Simulation summary

## Ti₃HfO₈ (space group P1̄), Ti-on-Hf antisite defect (TiHf)
DFT-HSE06 results
(2+/0) level relative to the valence band maximum: 0.91 eV
(2+/0) level's depth below the conduction band minimum: 3.15 eV

## CdZn3Se4 (space group Amm2), Li on Cd's site
DFT-HSE06 results
(0/-) level relative to the valence band maximum: 0.06 eV
(0/-) level's depth below the conduction band minimum: 1.97 eV